DFT results

According to r²SCAN, melt-quenched amorphous Ni₀.₅₂W₀.₃₆N₀.₁₂ (remark: a learned potential made the glass) has a harmonic phonon specific heat at 500 K of 0.243 kJ/(kg K) and a harmonic phonon specific heat at 600 K of 0.246 kJ/(kg K).
According to r2SCAN+rVV10, melt-quenched amorphous In₀.₅₇Hf₀.₂₅Zn₀.₁₈O₁.₅₃₅ (remark: a learned potential made the glass) has a harmonic phonon specific heat at 100 K of 0.156 kJ/(kg K), a harmonic phonon specific heat at 150 K of 0.224 kJ/(kg K), a harmonic phonon specific heat at 200 K of 0.277 kJ/(kg K), a harmonic phonon specific heat at 250 K of 0.314 kJ/(kg K), a harmonic phonon specific heat at 300 K of 0.341 kJ/(kg K) and a harmonic phonon specific heat at 400 K of 0.375 kJ/(kg K).
At the r2SCAN+rVV10 level, melt-quenched amorphous Ge₀.₂₁As₀.₄₉Te₀.₂S₀.₁ (remark: a learned potential made the glass) shows a harmonic phonon specific heat at 500 K of 0.303 kJ/(kg K) and a harmonic phonon specific heat at 600 K of 0.305 kJ/(kg K).
According to r2SCAN+rVV10, melt-quenched amorphous Sn₀.₁₅Ge₀.₁₂Se₀.₇₃ (remark: a learned potential made the glass) has a harmonic phonon specific heat at 100 K of 0.210 kJ/(kg K), a harmonic phonon specific heat at 150 K of 0.248 kJ/(kg K), a harmonic phonon specific heat at 200 K of 0.266 kJ/(kg K), a harmonic phonon specific heat at 250 K of 0.276 kJ/(kg K), a harmonic phonon specific heat at 300 K of 0.282 kJ/(kg K) and a harmonic phonon specific heat at 400 K of 0.288 kJ/(kg K).
At the r2SCAN+rVV10 level, melt-quenched amorphous Nb₀.₆₉Ta₀.₁₈Ti₀.₁₃O₂.₄₃₅ (remark: a learned potential made the glass; the cells have voids) shows a harmonic phonon specific heat at 500 K of 0.531 kJ/(kg K) and a harmonic phonon specific heat at 600 K of 0.550 kJ/(kg K).
According to r2SCAN+rVV10, amorphous Al63Si37 oxynitride with 11% N (remark: a learned potential made the glass) has a harmonic phonon specific heat at 100 K of 0.226 kJ/(kg K), a harmonic phonon specific heat at 150 K of 0.392 kJ/(kg K), a harmonic phonon specific heat at 200 K of 0.538 kJ/(kg K), a harmonic phonon specific heat at 250 K of 0.661 kJ/(kg K), a harmonic phonon specific heat at 300 K of 0.761 kJ/(kg K) and a harmonic phonon specific heat at 400 K of 0.905 kJ/(kg K).
At the r²SCAN level, a-Fe₀.₆₅Hf₀.₁₉B₀.₁₆ (remark: a learned potential made the glass) shows a harmonic phonon specific heat at 500 K of 0.330 kJ/(kg K) and a harmonic phonon specific heat at 600 K of 0.335 kJ/(kg K).
At the r2SCAN+rVV10 level, melt-quenched amorphous Sb₀.₃₉Te₀.₆₁ (remark: a learned potential made the glass) shows a harmonic phonon specific heat at 500 K of 0.197 kJ/(kg K) and a harmonic phonon specific heat at 600 K of 0.198 kJ/(kg K).
At the r2SCAN+rVV10 level, melt-quenched amorphous LaHfOxNy (La:Hf = 73:27, O:N = 94:6) (remark: a learned potential made the glass) shows a harmonic phonon specific heat at 100 K of 0.154 kJ/(kg K), a harmonic phonon specific heat at 150 K of 0.216 kJ/(kg K), a harmonic phonon specific heat at 200 K of 0.259 kJ/(kg K), a harmonic phonon specific heat at 250 K of 0.288 kJ/(kg K), a harmonic phonon specific heat at 300 K of 0.308 kJ/(kg K) and a harmonic phonon specific heat at 400 K of 0.331 kJ/(kg K).
At the r2SCAN+rVV10 level, melt-quenched amorphous Ge₀.₅Te₀.₁₇Se₀.₂₄S₀.₀₉ (remark: a learned potential made the glass) shows a harmonic phonon specific heat at 100 K of 0.219 kJ/(kg K), a harmonic phonon specific heat at 150 K of 0.260 kJ/(kg K), a harmonic phonon specific heat at 200 K of 0.280 kJ/(kg K), a harmonic phonon specific heat at 250 K of 0.291 kJ/(kg K), a harmonic phonon specific heat at 300 K of 0.297 kJ/(kg K) and a harmonic phonon specific heat at 400 K of 0.303 kJ/(kg K).
At the r2SCAN+rVV10 level, melt-quenched amorphous Sn₀.₆₅In₀.₂₆Al₀.₀₉O₁.₈₂₅ (remark: a learned potential made the glass) shows a harmonic phonon specific heat at 100 K of 0.159 kJ/(kg K), a harmonic phonon specific heat at 150 K of 0.238 kJ/(kg K), a harmonic phonon specific heat at 200 K of 0.300 kJ/(kg K), a harmonic phonon specific heat at 250 K of 0.348 kJ/(kg K), a harmonic phonon specific heat at 300 K of 0.383 kJ/(kg K) and a harmonic phonon specific heat at 400 K of 0.427 kJ/(kg K).
According to r2SCAN+rVV10, amorphous Hf60Sr33Ti7 oxide (remark: a learned potential made the glass) has a harmonic phonon specific heat at 100 K of 0.146 kJ/(kg K), a harmonic phonon specific heat at 150 K of 0.209 kJ/(kg K), a harmonic phonon specific heat at 200 K of 0.256 kJ/(kg K), a harmonic phonon specific heat at 250 K of 0.290 kJ/(kg K), a harmonic phonon specific heat at 300 K of 0.315 kJ/(kg K) and a harmonic phonon specific heat at 400 K of 0.346 kJ/(kg K).
At the r2SCAN+rVV10 level, melt-quenched amorphous As₀.₀₉Sb₀.₁₉Te₀.₆₅Se₀.₀₇ (remark: a learned potential made the glass) shows a harmonic phonon specific heat at 100 K of 0.175 kJ/(kg K), a harmonic phonon specific heat at 150 K of 0.193 kJ/(kg K), a harmonic phonon specific heat at 200 K of 0.200 kJ/(kg K), a harmonic phonon specific heat at 250 K of 0.204 kJ/(kg K), a harmonic phonon specific heat at 300 K of 0.206 kJ/(kg K) and a harmonic phonon specific heat at 400 K of 0.208 kJ/(kg K).
According to r2SCAN+rVV10, melt-quenched amorphous Ge₀.₃₃Se₀.₃S₀.₃₇ (remark: a learned potential made the glass) has a harmonic phonon specific heat at 500 K of 0.404 kJ/(kg K) and a harmonic phonon specific heat at 600 K of 0.408 kJ/(kg K).
At the r2SCAN+rVV10 level, melt-quenched amorphous Al₀.₅₈Hf₀.₄₂O₁.₇₁ (remark: a learned potential made the glass) shows a harmonic phonon specific heat at 500 K of 0.494 kJ/(kg K) and a harmonic phonon specific heat at 600 K of 0.515 kJ/(kg K).
At the r2SCAN+rVV10 level, melt-quenched amorphous Ge₀.₂₂Sb₀.₀₅Te₀.₄₉Se₀.₂₄ (remark: a learned potential made the glass) shows a harmonic phonon specific heat at 100 K of 0.184 kJ/(kg K), a harmonic phonon specific heat at 150 K of 0.210 kJ/(kg K), a harmonic phonon specific heat at 200 K of 0.222 kJ/(kg K), a harmonic phonon specific heat at 250 K of 0.228 kJ/(kg K), a harmonic phonon specific heat at 300 K of 0.232 kJ/(kg K) and a harmonic phonon specific heat at 400 K of 0.236 kJ/(kg K).